Simulation summary

Formula; Symmetry; Case; Method; Remark; Result; observed
Ca2Bi2Se5; #164; -; r2SCAN; -; "shear elastic modulus 18 GPa; modulus of elasticity 44 GPa"; -
Pt2SSe3; Cm; at 6 GPa; HSE06+D3(BJ); -; theoretical bandgap 0.00 eV; -
CsRbNbCl4Br2; I-4m2; +3% uniaxial strain along [001], other dimensions held; r2SCAN; -; "near-Fermi-level density of states (DOS, window half-width ≈ 0.2 eV) 1.234 states/eV per atom; strain energy 1.136 meV/atom; σ (uniaxial, tension positive) 0.514 GPa"; -
AlSbI6; C2/m; -; r2SCAN+rVV10; -; formation enthalpy -0.55 eV/atom; -
P63/mmc Hf(0001) on P6/mmm YCu5(0001); -; -; r2SCAN+rVV10; -; "work of separation W_sep 3.64 J/m^2; minimum distance across the interface d_min 2.52 Å; work function of Hf minus that of YCu5 -0.134 eV"; -
L12 HfIr3; -; +0.75% shear, axes [001] and [110]; PBEsol; -; "near-Fermi-level density of states (DOS, window half-width ≈ 0.2 eV) 0.693 states/eV per atom; Fermi velocity averaged over the Fermi surface 5.045 10⁵ m/s; strain energy 0.611 meV/atom; shear stress 1.718 GPa"; -
Rb2PbCl4F2; C2/m; -; r2SCAN+rVV10; -; "electron effective mass along [010] 0.54 m_0; me* at 7° from a 1.5 m_0; effective mass of electrons at an angle of 7° to the normal of the ab plane 3.9 m_0"; -
CuInSn; #216; +2% axial strain in the [100] direction; PBEsol; -; volume 21.1 Å^3/atom; -
NiPt; #166; -; r2SCAN; -; "worst-axis ρ0λ 12.1 ×10⁻¹⁶ Ω m²; transport spin polarization 15 %"; -
B20 PdGa; -; -; rVV10; -; unit-cell edge length a 5.007 Å; a = 4.88 Å (FeSi type (B20))
CuNbO3; #14; -; r2SCAN shifted to the HSE06 gap; -; "RI (long-wavelength limit) 2.71; clamped-ion dielectric permittivity ε(∞) 7.36; index of refraction n for 589 nm light 3.30; zero-frequency electronic birefringence Δn(0) 0.157; Δn(589 nm) 0.287; direct absorption onset at α = 1 μm⁻¹ 2.15 eV"; -
Mn2CuGe; #123; -; HSEsol; doubtful: it relaxed to a cell whose proportions differ from the given one's by over 8%; lowest optical phonon frequency at Γ (imaginary shown as negative) 80.60 cm^-1; -
CoPt3; #166; -; r2SCAN; -; "CIELAB lightness 87; CIE a* 2; yellowness (b*) 3; chroma C* 4"; -
Sr2YAgCu2O7; #46; -; r2SCAN; -; D_calc 6.02 g/cm3; -
Na3PuV2Se6; #12; -; r2SCAN; -; "hull distance 6 meV/atom; cohesion energy 3.94 eV/atom; D_calc 5.45 g/cm3; formation enthalpy with spin-orbit coupling -1.365 eV/atom"; -
ScSnTe; #129; -; r2SCAN+rVV10; -; "shortest Sn–Sn distance 2.88 Å; dNN(Sc–Te) 3.01 Å"; -
FeNb3S6; #182; -; r2SCAN; -; "ratio of absorption cross-section to particle volume for a small sphere suspended in water at wavelengths of 400 to 700 nm 7.3 μm²/μm³; ratio of absorption cross-section to particle volume for a small sphere suspended in water at wavelengths of 700 to 1350 nm 3.8 μm²/μm³"; -
BaHfSi3O9; #188; neutral vacant oxygen site (Va(O)), Wyckoff position 6k (0.42, 0.28, 0.25), O-rich limit; r2SCAN; -; formation enthalpy 5.91 eV; -
hafnium triselenide (HfSe3); #11; uniaxial ε_[010] = +1.5%, ε⊥ = 0; rVV10; without LO-TO splitting; maximum zone-center phonon frequency (no LO-TO splitting) 261 cm^-1; unstrained HfSe3 (P21/m): highest zone-centre phonon = 296 cm⁻¹ (298 K, Ag mode, Raman)
YSc5Pd6; #123; -; r2SCAN; -; volume 18.4 Å^3/atom; -
SrPuO2Cl; #11; -; r2SCAN; -; Pu magnetic moment 4.12 μB; -
Sc5In; #189; -; r2SCAN; -; "ρab (phonon-limited, 300 K) 177.5 μΩ-cm; ρph(300 K) along c 79.66 μΩ-cm; λe-ph 0.517; 300 K electron mean free path 1.741 nm"; -
Ca2Zn3Ga; #8; -; r2SCAN; -; elastic constant C46 7.2 GPa; -
CsRhTeO6; #149; -; r2SCAN shifted to the HSE06 gap; -; "theoretical offset of the absorption onset above the band gap 0.10 eV; direct absorption onset at α = 10 μm⁻¹ 1.94 eV; direct optical absorption coefficient α at λ = 589 nm 10 per μm; photovoltaic efficiency limit of a 0.5 μm film from direct optical transitions 23.5 %"; -